{"compound": "BiScTiO6", "space_group": "I4", "method": "r2SCAN", "unit cell volume [Å³]": 1089, "number of atoms in the cell": 72}
{"compound": "Hg2SO4", "space_group": "P2/c", "method": "r²SCAN+rVV10", "conventional cell volume [Å³]": 229.3, "number of atoms in the cell": 14}
{"compound": "Zr2WCo3AlGe2", "space_group": "Pm", "method": "PBEsol", "conventional cell volume (Z = 1) [Å³]": 129.6, "volume per atom [Å³]": 14.40}
{"compound": "V7S13", "space_group": "R3", "method": "r2SCAN", "unit cell volume (hexagonal axes) [Å³]": 2130, "number of formula units Z": 6}
{"compound": "Ir2PdSn4", "space_group": "R-3m", "method": "r2SCAN", "unit cell volume (hexagonal axes) [Å³]": 432.5, "number of atoms in the cell": 21}
{"compound": "CsAuF2", "space_group": "I4/mcm", "method": "HSE06", "cell volume V (16 atoms) [Å³]": 400.0}
{"compound": "Al3Ge", "space_group": "P6_3/mmc", "method": "PBE", "volume of the unit cell (8 atoms) [Å³]": 138.3}
{"compound": "Ge2OF2", "space_group": "C2/m", "method": "rev-vdW-DF2", "unit-cell volume (Z = 4) [Å³]": 324.7}
{"compound": "Pd2Si", "space_group": "P-62m", "method": "MS-B86bl", "cell volume V [Å³]": 125.9, "number of atoms in the cell": 9}
{"compound": "ZrTaFe2", "space_group": "P4/mmm", "method": "HSE06", "remark": "doubtful", "volume of the unit cell [Å³]": 66.75, "number of atoms in the cell": 4}
{"compound": "SnV2O6", "space_group": "P-31m", "method": "r2SCAN", "cell volume V [Å³]": 93.51, "number of atoms in the cell": 9}
{"compound": "NbVN2", "space_group": "P-6m2", "method": "MACE-MPA-0 (machine-learned potential)", "unit-cell volume [Å³]": 39.46, "number of atoms in the cell": 4}